Calculated properties

formula  space group  theory  cell volume per atom [Å³ per atom]
AgMnScBr6  P-31c  r²SCAN+U+rVV10  27.3